Calculations on scandium hafnium iron telluride (Sc3Hf3FeTe2) [Amm2] with r²SCAN yield a magnetic moment of 1.32 μB/formula unit.
With r²SCAN+rVV10, we obtain for double perovskite Sr2CoNbO6 [Fm-3m] a total spin moment of 0.00 μB per formula unit.
Calculations on Cs3Li2GeAs3 [C2/m] with rev-vdW-DF2 yield a net magnetic moment of 0.00 μB per formula unit.
With r²SCAN, we obtain for CuInO(PO4) [Pnma] a total spin moment of 0.00 μB/formula unit.
With r²SCAN+rVV10, we obtain for calcium cyanate (CaC2O2N2) [R3c] a net magnetic moment of 0.00 μB per formula unit.
Calculations on PbRu(PO4)2 [C2/m] with r²SCAN yield a net magnetic moment per formula unit of 0.00 μB.
With r²SCAN+rVV10, we obtain for Ag9GaS6 [P213] a magnetic moment per formula unit of 0.00 μB.
Calculations on lutetium ruthenium silicide (LuRu2Si2) [I4/mmm] with r²SCAN+rVV10 yield a magnetic moment per formula unit of 0.00 μB.